Compound; Symmetry; System; Functional; Remark; Result
Al3La4Zn; P4/mmm; -; r2SCAN; -; "reflectance at 450 nm 68 %; reflectance at 550 nm 60 %; reflectance at 633 nm 58 %; reflectance at 650 nm 59 %"
Ba8Rh3Se; R-3m; -; r2SCAN+rVV10; metallic, and in good metals electrons carry most of the heat; "B/G 1.95; vl 2.16 km s⁻¹; transverse speed of sound 1.19 km s⁻¹; Debye-averaged speed of sound 1.33 km s⁻¹; Debye temp. 113 K; κ_min 0.20 W/(m·K)"
Zn4SSe2Te; Cmmm; -; LDA+U; -; D(E) averaged from about 0.2 eV below to about 0.2 eV above EF 0.281 states/eV per atom
Si2ON2; Cmc21; Rh on Si's site; r2SCAN with HSE06 band edges; -; "trap level Et − Ev (+/0) 1.61 eV; trap depth Ec − Et (+/0) 4.99 eV; trap level Et − Ev (0/−) 2.96 eV; trap depth Ec − Et (0/−) 3.64 eV; trap level Et − Ev (−/2−) 4.46 eV; trap depth Ec − Et (−/2−) 2.14 eV"